Computed values

r²SCAN+rVV10 run on corundum-structured Al2O3(01−12)/CoAl(110) interface (remark: this method failed a lab check: a work of adhesion's change between two substrates) finished: ideal work of separation = 1.40 J/m2, W_adh (upper limit 2 × metal surface energy) = 1.40 J/m2, contact angle θ = 118 deg
r²SCAN+U+rVV10 run on Br6CrSc in P-31c finished: mean Bader effective charge Q_B of Sc = 1.91 e, mean Bader effective charge Q_B of Cr = 1.49 e, mean Bader effective charge Q_B of Br = -0.57 e
HSE06 run on Al2ErO6Y in Pmc2_1 finished: largest principal value of the lattice thermal conductivity tensor at 300 K (HSE06, phonon BTE) = 9.37 W m⁻¹ K⁻¹, HSE06 isotope effect P = κ_pure/κ_nat − 1 on the lattice thermal conductivity at 300 K = 0.68 %
r²SCAN with HSE06 band edges run on AsBiIr2Ti2 in Pm, Te atom occupying an As lattice site (TeAs), site 1b at 0.62 0.5 0.39, in the growth that favours it most (remark: further charges may be stable) finished: E_form at the VBM (q = +1) = -0.50 eV, E_form at the VBM (q = 0) = 0.67 eV
r2SCAN run on AlPtRuSc in Pmmm finished: shortest Pt–Al bond length = 2.69 Å, shortest Sc–Ru bond length = 2.69 Å
HSE06 run on IrRu5V2 in Amm2, neutral Ir vacancy defect (Va_Ir), 32-atom cell finished: mean density of states in a window of roughly ±0.4 eV centred on E_F = 0.813 states/eV per atom
PBEsol run on Co3Si in P6_3/mmc, (20-21) surface, no spin finished: surface energy σ = 2.8 J/m2
PBEsol run on Ir4Nb3Zn in P4/mmm finished: C33 = 364.0 GPa, C44 = 141.0 GPa, ν (Hill average) = 0.324, longitudinal sound speed in the polycrystalline material = 5.129 km/s, isotropic aggregate V_S = 2.619 km/s, θ_D from the mean sound velocity = 353.7 K
r²SCAN+rVV10 with HSE06 band edges run on potassium tritelluride (K2Te3) in Pnma, As atom occupying a Te lattice site (AsTe), site 4c at 0.38 0.25 0.19 (remark: further charges may be stable) finished: no. of unpaired e⁻ (charge 0) = 1, no. of unpaired e⁻ (charge -1) = 0.00
r²SCAN+rVV10 run on Te4UYb in Imm2 finished: formation energy = -1.2 eV per atom
r2SCAN run on Ga4MgY in Immm finished: V_zz at the Y nucleus = 2.90 ×10²¹ V/m², yttrium electric field gradient (EFG) asymmetry parameter = 0.49, V_zz at the Mg nucleus = 1.63 ×10²¹ V/m², magnesium electric field gradient (EFG) asymmetry parameter = 0.04, Mg quadrupolar coupling magnitude = 7.85 MHz, maximum magnesium nuclear quadrupole resonance (NQR) frequency = 2.35 MHz
r2SCAN run on Fe5Ni4 in I4/mmm finished: ε″ (interband, 3 eV) = 14, ε″ (interband, 5 eV) = 5.5
r²SCAN+rVV10 run on Ag2GeS3(100) [Cmc2_1]/GeS(100) [Pnma] interface finished: ideal work of separation = 0.307 J/m2, shortest nearest-neighbour distance across the interface = 2.65 Å, potential step due to the interface dipole = 0.365 eV
r2SCAN run on ordered LiTe0.5S1.5 in P2_1/c finished: single-crystal elastic constant C44 = 19.0 GPa, single-crystal elastic constant C55 = 18.2 GPa, single-crystal elastic constant C66 = 19.5 GPa, single-crystal elastic constant C15 = 0.8 GPa, single-crystal elastic constant C25 = 0.9 GPa, single-crystal elastic constant C35 = 3.7 GPa
r2SCAN run on CoNiSi2Sr in I-4m2 finished: strontium 4d density of states at the Fermi energy per eV per strontium atom = 0.32, cobalt 3d density of states at the Fermi energy per eV per cobalt atom = 0.52, nickel 3d density of states at the Fermi energy per eV per nickel atom = 0.31, silicon 3p density of states at the Fermi energy per eV per silicon atom = 0.30
HSE06 + spin-orbit coupling run on Bi3ClO4 in C2/c, conduction-band electrons finished: peak relaxation-time-normalized power factor at 300 K = 4.2 ×10¹⁰ W/(m K² s), peak relaxation-time-normalized power factor at 600 K = 9.3 ×10¹⁰ W/(m K² s), peak relaxation-time-normalized power factor at 900 K = 13 ×10¹⁰ W/(m K² s)